Computed values

- Al3Ni4Mg (space group R-3m): r2SCAN meta-GGA wavelength of the reflectance dip 520 nm, reflectivity at the bottom of the spectral dip 38 %